formula & space group & case & theory & remark & result \\
\hline
ordered AlAs$_{0.6}$Sb$_{0.4}$ & Imm2 & +3% biaxial strain parallel to (001) & r2SCAN & - & cell volume per atom 26.1 Å3/atom \\
NbSTe & P3m1 & - & PBEsol & - & calculated energy band gap 0.00 eV \\
RuPd4CoSi3 & Amm2 & - & MACE-MPA-0 (machine-learned potential) & - & heat of formation -0.55 eV atom⁻¹ \\
BeHgS2 & Pmn21 & (010) surface, 15.3 Å film & PET-MAD-S 1.6 (machine-learned potential) & - & γ$_{surf}$ 0.33 J/m² \\
ordered Na$_{1.5}$Li$_{0.5}$HfTe$_3$ & C2/m & - & r2SCAN+rVV10 & - & calculated minimum vertical band gap in the presence of SOC 1.13 eV \\
Pd4AgTe & P21/m & - & r2SCAN & - & C$_{44}$ 34.5 GPa; C$_{55}$ 29.8 GPa; C$_{66}$ 25.7 GPa; C$_{15}$ 12.9 GPa; C$_{25}$ 8.3 GPa; C$_{35}$ 26.5 GPa \\
ordered Mg$_{0.4}$Cd$_{0.2}$Zn$_{0.4}$Te & I$\bar{4}$m2 & conduction electrons & HSE06 with spin–orbit coupling & - & peak τ-scaled power factor σS²/τ at 300 K 1.5 ×10¹⁰ W/(m K² s); peak τ-scaled power factor σS²/τ at 600 K 4.8 ×10¹⁰ W/(m K² s); peak τ-scaled power factor σS²/τ at 900 K 15 ×10¹⁰ W/(m K² s) \\
zinc beryllium sulfide (Zn$_3$BeS$_4$) & I$\bar{4}$2m & - & r2SCAN shifted to the HSE06 gap & - & long-wavelength index of refraction 2.28; high-frequency relative permittivity 5.19; index of refraction at 589 nm 2.35; static electronic birefringence 0.006; optical anisotropy Δn (589 nm) 0.007; reciprocal dispersive power 23 \\
Mn3Ta2S8 & Pbam & (100) surface, ending in S over Mn, S, S, Ta and S & r2SCAN & - & sphere-integrated magnetic moment of the topmost manganese atoms 3.26 Bohr magnetons \\
YPt4Ga6 & P-6m2 & - & r2SCAN & - & resistivity–mean free path product along the worst axis 17.3 ×10⁻¹⁶ Ω m² \\
P-31m Ta2N(11-2-1) on R-3m Bi2Se3(0001) & - & - & r2SCAN+rVV10 with HSE06 band edges & this method failed a lab check: a barrier's change between two metals on one substrate & p-type Schottky barrier height 0.63 eV \\
CsVN2 & Fd-3m & - & r2SCAN & - & E$_{hull}$ 0.0 meV per atom; cohesive energy per atom 4.70 eV atom⁻¹; theoretical density 4.89 g cm⁻³ \\
A15 niobium-germanium & - & uniaxial [110] strain of -1.5% & r2SCAN & doubtful & E(ε) − E(0) -1.054 meV per atom \\
crednerite (CuMnO$_2$) & - & at a temperature of 600 K & r2SCAN+U & - & phonon thermal conductivity along the a axis 4.5 W/(m K); LTC along the b-axis 11 W/(m K); phonon thermal conductivity parallel to c 13 W/(m K) \\
zirconium chromium antimonide (Zr$_5$CrSb$_2$) & I4/mcm & - & r2SCAN & - & bulk modulus 110 GPa \\
Rb2(NH3)2C2 & C2/m & - & r2SCAN & - & Bader volume averaged over Rb sites 27.0 Å3; Bader volume averaged over C sites 19.5 Å3; Bader volume averaged over N sites 18.9 Å3; Bader volume averaged over H sites 3.2 Å3 \\
C3H6S4 & P21/c & - & r2SCAN+rVV10 & - & C$_{11}$ 27.0 GPa; C$_{12}$ 9.0 GPa; C$_{13}$ 6.2 GPa; C$_{22}$ 32.6 GPa; C$_{23}$ 3.6 GPa; C$_{33}$ 31.9 GPa \\
barium titanate & C222$_1$ & $\mathrm{Va_{O}}$, 4b lattice site, (x, y, z) = (0, 0.52, 0.25), growth limit where this defect forms most easily & r2SCAN with HSE06 band edges & further charges may be stable & defect formation energy at the valence band maximum (q = +2) -6.94 eV; defect formation energy at the valence band maximum (q = +1) -3.35 eV; defect formation energy at the valence band maximum (q = 0) 0.26 eV \\
gallium aluminum nitride (Ga$_2$AlN$_3$) & Imm2 & $\mathrm{Si_{Al}}$ & HSE06 & - & donor level (+/0) above E$_v$ 3.73 eV; donor level (+/0) below E$_c$ 0.04 eV \\
cubic double perovskite lead cobalt tungstate & - & - & LDA & - & electronic DOS in a window of about ±0.2 eV centered on the Fermi energy 0.443 states/eV per atom; spin polarisation in the vicinity of the Fermi level -99.95 %; highest spin moment of any atom 2.543 Bohr magnetons \\
cesium yttrium telluride (CsY$_5$Te$_8$) & C2/m & - & r2SCAN+rVV10 & - & centroid of the occupied Te 5p PDOS (E$_{VBM}$ = 0) -1.85 eV \\
barium dysprosium copper telluride (BaDyCuTe$_3$) & Cmcm & - & r2SCAN and r2SCAN+rVV10 & - & high-frequency relative permittivity 8.18; ionic dielectric constant ε$_{ion}$ 7.60; refr. index 2.86; birefringence magnitude 0.192; normal-incidence reflectance below the band gap 0.232; α$_{el}$ 31.0 Å³ per formula unit \\
intermetallic Ru$_2$AuAl$_3$ & Cmmm & - & r2SCAN & - & Ru 4d projected DOS at the Fermi level (states/eV per Ru atom) 0.29; Au 5d projected DOS at the Fermi level (states/eV per Au atom) 0.052; Al 3p projected DOS at the Fermi level (states/eV per Al atom) 0.091 \\
YScRh2Te2 & I-42d & - & r2SCAN+rVV10 & - & calculated energy band gap 0.79 eV \\